Simulation summary

Within PBEsol, Ba3PbSe4 (space group Pm-3m) (remark: doubtful: the cell and its end members may not have kept one structure) is found to have an energy of mixing from BaSe and PbSe in the Fm-3m structure of 21.28 meV/atom.